| Crystal | Symmetry | Method | Remark | Highest zone-center phonon frequency [cm-1] |
|---|---|---|---|---|
| Sn4CdS3Se2 | I4mm | SevenNet-0 (machine-learned potential) | without LO-TO splitting | 229 |
| Hf2PtSi2 | Immm | HSE06 | without LO-TO splitting | 475 |
| Na3CrMo2O6 | C2/m | GGA-PBEsol | not the ground state; doubtful: the cells may be in different spin or electronic states, so their differences needn't come from the stated change; without LO-TO splitting | 614 |
| Sn2PtSe6 | P-31m | r2SCAN+rVV10 | without LO-TO splitting | 238 |